Cd substituting for Ga in HfZn3Ga3 in R-3m (1 in 12) was studied in r2SCAN+SOC (remark: doubtful: it includes the strain energy of another functional's geometry), where its substitution energy equals 0.81 eV.

the sodium lithium aluminum fluoride NaLi2AlF6 in R-3, rhombohedral was studied in MS-B86bl, where its electron effective mass equals 0.64 m_e.

Ni15CuSn4 in P4/mmm was studied in r2SCAN+SOC, where its orbital moments (spins along c, Cu) equals 0.004 μB and its orbital moments (spins along a, Cu) equals 0.003 μB.

Within r2SCAN+rVV10, Pm-3m Sc3InN(111) on P63/mmc Ta4AlC3(0001) is found to have a work of separation of 4.40 J/m², a shortest distance across of 2.25 Å and a contact potential of -0.34 eV.

Al2TeS2 in I41md, tetragonal (absolute temperature 300 K) was studied in r2SCAN+rVV10, where its lattice thermal conductivity within one 100 nm grain (a) equals 2.5 W/(m K), its lattice thermal conductivity within one 100 nm grain (b) equals 2.5 W/(m K) and its lattice thermal conductivity within one 100 nm grain (c) equals 2.6 W/(m K).

Ba on K's site in KNa2O(OH) in I4mm was studied in r2SCAN with HSE06 band edges, where its transition level above valence band (+1/0) equals 3.80 eV and its transition level below conduction band (+1/0) equals 0.04 eV.

Within r²SCAN, BaNi2Al2 intermetallic in P4/nmm, tetragonal is found to have an interband ε2 (3 eV) of 9.0 and an interband ε2 (5 eV) of 4.3.

Within r²SCAN, Rb2Sb4O11 in C2/m, monoclinic is found to have a mean Bader basin volume (Rb) of 27.2 Å³, a mean Bader basin volume (Sb) of 9.1 Å³ and a mean Bader basin volume (O) of 15.4 Å³.

Within r²SCAN, the lanthanum gallium zirconium oxide La3Ga5ZrO14 in P321, trigonal is found to have a hole mass (in the ab plane) of 5.7 m_e and a hole mass (along c) of 2.8 m_e.

RaSi6ON8 in Imm2, orthorhombic was studied in r²SCAN, where its field gradient Vzz (Ra) equals -18.9 ×10²¹ V/m², its field gradient's asymmetry (Ra) equals 0.60, its field gradient Vzz (O) equals 8.29 ×10²¹ V/m², its field gradient's asymmetry (O) equals 0.44, its quadrupole coupling size (O) equals 5.13 MHz and its highest NQR line (O) equals 1.49 MHz.

Within HSE06+D3, Hf3Si2 in P4/mbm is found to have a formation energy of -0.97 eV/atom.

Within r2SCAN+rVV10, the rubidium potassium indium bromide RbK2InBr4 in P2/m, monoclinic is found to have a mean Bader basin volume (Rb) of 28.7 Å³, a mean Bader basin volume (K) of 22.0 Å³, a mean Bader basin volume (In) of 33.3 Å³ and a mean Bader basin volume (Br) of 46.1 Å³.

the copper titanium sulfide Cu2TiS3 in C2/m, monoclinic was studied in PET-OMAD-S (machine-learned potential), where its volume equals 16.4 Å³/atom.

melt-quenched amorphous Al0.75Y0.25O1.5 was studied in r2SCAN+rVV10 (remark: a learned potential made the glass), where its mean Born charge (Al) equals 2.76 e, its mean Born charge (O) equals -1.98 e and its mean Born charge (Y) equals 3.63 e.

the magnesium chromium selenide MgCr4Se8 in F-43m, cubic was studied in r²SCAN, where its plasma frequency equals 0.68 eV, its rms Fermi velocity equals 1.75 ×10⁵ m/s, its resistivity times mean free path equals 262 ×10⁻¹⁶ Ω m² and its spin polarisation of current equals 86 %.

Within r²SCAN, Ti4Rh3Cu4 intermetallic in Immm, orthorhombic is found to have a log moment slope with log volume of 2.88 and a hydrostatic bulk modulus of 181 GPa.